Calculated properties

Ti$_{2}$RuNi$_{2}$Ag$_{5}$ [P4/mmm, no. 123] | GGA-PBEsol (remark: another spin order may be lower) | net moment per formula unit: 1.59 μB
CoNiPt [Cmcm, no. 63] | r²SCAN | net moment per formula unit: 3.2 μB
RhTiCl$_{6}$ [C2, no. 5] | r2SCAN+U | net moment per formula unit: 0.00 μB
PdVAsO$_{6}$ [P312, no. 149] | r2SCAN+U | net moment per formula unit: 0.00 μB
RaCa$_{7}$W$_{7}$MoO$_{32}$ [C2, no. 5] | r2SCANh | net moment per formula unit: 0.00 μB
Pb$_{2}$HfO$_{6}$ [P2$_{1}$/c, no. 14] | HSE06+D3 | net moment per formula unit: 0.00 μB
rock-salt NiO | LDA+U (remark: not the ground state) | net moment per formula unit: 2.0 μB
ZrNi$_{4}$Rh [F$\bar{4}$3m, no. 216] | GGA-PBEsol | net moment per formula unit: 0.00 μB
HgCd$_{2}$S$_{3}$ [Fdd2, no. 43] | r2SCANh | net moment per formula unit: 0.00 μB
MnSbS$_{3}$ [R$\bar{3}$, no. 148] | vdW-DF-C09 | net moment per formula unit: 0.00 μB
CsBrF$_{6}$ [R$\bar{3}$, no. 148] | r²SCAN | net moment per formula unit: 0.00 μB
LuPdAu$_{2}$ [P4/mmm, no. 123] | r²SCAN | net moment per formula unit: 0.00 μB
Ni$_{2}$SbAsO$_{8}$ [Imm2, no. 44] | DFT-LDA (remark: another spin order may be lower) | net moment per formula unit: 1.88 μB
MgGaGeN3 [P3m1] | r²SCAN | net moment per formula unit: 0.00 μB
ZrSiTe$_{4}$ [Cmc2$_{1}$, no. 36] | vdW-DF3-opt2 | net moment per formula unit: 0.00 μB
Cu2WO6 [P63/mcm] | r²SCAN (remark: the magnetic order is undecided) | net moment per formula unit: 0.00 μB